Calculated properties

Task: estimate the r2SCAN result for BaSnTeO6 in P312.
Answer: dNN(Te–O) 1.94 Å, dNN(Sn–O) 2.07 Å and dNN(Ba–O) 2.71 Å

Task: estimate the r2SCAN+rVV10 shifted to the HSE06 gap result for CaCl2·6H2O in P321, no. 150.
Answer: direct optical absorption onset E_onset at 1 μm⁻¹ 6.53 eV, calculated optical absorption onset relative to Eg 0.08 eV, direct optical absorption onset E_onset at 10 μm⁻¹ 7.46 eV, α_dir(589 nm) 0.00 per μm and ideal solar cell efficiency η (thickness L = 0.5 μm, direct absorption) 0.0 %

Q: What does r2SCAN give for Cu2Au4Al in I4/mmm, no. 139?
A: The real dielectric function ε1(633 nm) is -11 and the imaginary part of the relative permittivity at 633 nm is 9.8.

Q: What does r2SCAN give for Na3Sc3SnO8 in R-3m?
A: The hull distance is 49 meV/atom, the atomization energy per atom is 5.59 eV per atom, the density is 3.96 g/cm³ and the ΔEf with SOC is -2.836 eV per atom.

Task: estimate the r2SCAN result for LaScC in Pmmn.
Answer: volume 23.3 Å^3/atom

Task: estimate the r2SCAN result for Yb2NCl3 in P-1, no. 2.
Answer: 5d orbital population per Yb atom (occupied states) 1.1, centre of gravity of the occupied Yb 5d states with respect to the top of the valence band -5.07 eV, 4f orbital population per Yb atom (occupied states) 13.7, centre of gravity of the occupied Yb 4f states with respect to the top of the valence band -0.49 eV, 2p orbital population per N atom (occupied states) 3.7 and centre of gravity of the occupied N 2p states with respect to the top of the valence band -4.69 eV

Task: estimate the r2SCAN+rVV10 result for Rb6AuI3Cl2 in C2/m, no. 12.
Answer: hull distance 34 meV/atom, atomization energy per atom 2.94 eV per atom, density 3.80 g/cm³ and ΔEf with SOC -1.607 eV per atom

Q: What does r2SCAN+rVV10 give for beta-InSe in P63/mmc?
A: The root mean square atomic displacement (In, ∥ c, 298 K) is 0.141 Å, the rms vibrational amplitude of indium in a direction perpendicular to c at 298 K is 0.116 Å, the root mean square atomic displacement (Se, ∥ c, 298 K) is 0.135 Å and the rms vibrational amplitude of selenium in a direction perpendicular to c at 298 K is 0.111 Å.

Task: estimate the r2SCAN+U result for V2SiO4 in Pnma, no. 62 (T = 600 K).
Answer: cubic anharmonicity of the forces at classical thermal amplitudes as a percentage of the harmonic term 21, 4ph percentage of the scattering rate of heat-carrying modes 8 and coherence contribution to lattice thermal conductivity in percent 6

Q: What does r2SCAN give for Ir2Ga3 in P-3m1, no. 164?
A: The electronic density of states near the Fermi level (within about 0.2 eV) is 0.494 states/eV per atom.

Q: What does BLYP give for KB6 in Pm-3m?
A: The enthalpy of formation is -0.12 eV per atom.

Q: What does PBE0 give for LiAgIn2Se3Te in P1, no. 1?
A: The calculated bandgap energy is 2.29 eV.

Task: estimate the r2SCAN+rVV10 result for HfSn2F8 in C2/m (remark: elastically unstable).
Answer: elastic tensor component C46 10.9 GPa

Q: What does r2SCAN+rVV10 give for Re(0001) on N-ended TaN(0001) (tungsten carbide structure)?
A: The ideal work of separation (W_sep) is 4.50 J m⁻², the work of adhesion Wad (at most 2γ_metal) is 4.50 J m⁻², the wetting angle is 66.1 deg and the equilibrium interface separation deq is 1.54 Å.

Task: estimate the r2SCAN result for TiSn7O16 in Immm, no. 71.
Answer: average linear CTE at 1000 K 5.7 10⁻⁶/K and average linear CTE at 1300 K 5.8 10⁻⁶/K

Q: What does HSE06 give for Sr2Fe(CN)2 in Ibam?
A: The calculated smallest direct gap is 1.61 eV.

Q: What does r2SCAN+rVV10 give for K2Li2ThSe4 in C2/m, no. 12?
A: The density-of-states mass of conduction electrons is 2.0 m_e, the effective DOS Nc (T = 300 K) is 7.2e+19 cm⁻³, the energy separation to the next conduction band is 0.81 eV, the effective mass (holes) is 1.8 m_e, the m*_DOS,h is 5.8 m_e and the effective density of states in the valence band at room temperature is 3.5e+20 cm⁻³.

Task: estimate the r2SCAN result for WFeCo2 in P4/mmm.
Answer: average QTAIM atomic volume of W 13.6 Å³, average QTAIM atomic volume of Fe 10.5 Å³ and average QTAIM atomic volume of Co 11.2 Å³

Q: What does r2SCAN give for NaCaScF6 in P42nm, no. 102?
A: The hull distance is 25 meV/atom, the atomization energy per atom is 5.35 eV per atom and the density is 2.84 g/cm³.

Task: estimate the r2SCAN result for HfTa2WO10 in P4mm, no. 99 (strained +3.6% in shear between [110] and [001]).
Answer: calculated bandgap energy 2.10 eV

Q: What does r2SCAN+rVV10 give for KBaGaTe3 in Cmcm, no. 63?
A: The dNN(Ga–Te) is 2.58 Å, the dNN(Ba–Te) is 3.45 Å and the dNN(K–Te) is 3.54 Å.

Q: What does r2SCAN+SOC give for WO3 in Pnma, no. 62 (remark: The undoped crystal's own electrons and holes change the coefficient by 10 μV/K or more up to 10¹⁹ per cm³ at 900 K, and the second set's often at heavier doping and lower temperature too. Those values hang on the gap, and on giving electrons and holes the same relaxation time. r2SCAN usually makes a gap too narrow. HSE06 gives these bands a gap of 1.95 eV)?
A: The Seebeck coefficient S of the undoped material at 900 K is -613 μV/K.

Task: estimate the r2SCAN with HSE06 band edges result for F_Se in Cu2InAlSe4 in I-42m, no. 121.
Answer: zero-phonon line for hole capture in charge state 0 0.86 eV and classical activation energy for non-radiative capture of a hole by the defect with charge 0 0.13 eV

Task: estimate the r2SCAN result for Ho2Cu2O2SeS in P4mm.
Answer: enthalpy of formation -2.25 eV per atom